First-principles data

Crystal; Symmetry; Theory; Result
Ba2PbTi3O9; P3m1; MACE-MPA-0 (machine-learned potential); "cell volume V 199.4 Å³; number of atoms in the cell 15"
C14H12N2O4S; No. 4; r2SCAN+rVV10; "conventional cell volume 650.8 Å³; number of atoms in the cell 66; volume per atom 9.860 Å³"
ThN (thorium nitride); No. 194; r2SCAN; cell volume V (Z = 2) 69.84 Å³
Rb3AuI2 (rubidium gold iodide); No. 139; PBEsol; "unit cell volume 555.9 Å³; number of atoms in the cell 12; volume per atom 46.32 Å³"
MgCo2O4 (magnesium cobalt oxide); No. 62; r2SCAN; "cell volume V 237.2 Å³; number of formula units Z 4; volume per atom 8.470 Å³"
SrCd2P2 (strontium cadmium phosphide); No. 164; PBEsol; "unit cell volume (Z = 1) 116.1 Å³; volume per atom 23.23 Å³"
Au-Ag-In-Sn compound Au3Ag2In2Sn3; No. 6; r2SCAN; "unit cell volume 226.8 Å³; number of atoms in the cell 10"
CdHfO3 (cadmium hafnium oxide); No. 12; PBE; cell volume V (Z = 4) 282.9 Å³
cubic AlN; No. 216; PBEsol; "unit cell volume (8 atoms) 83.89 Å³; volume per atom 10.49 Å³"
Ge5B2O7Te6; No. 1; PBE; unit cell volume (20 atoms) 786.4 Å³
Mg2Zn4SeTe5; No. 156; r2SCAN; volume of the unit cell (12 atoms) 350.3 Å³
MgSiS3; No. 148; PET-OMat-S+D3(BJ) (machine-learned potential); cell volume (hexagonal axes, 30 atoms) 521.9 Å³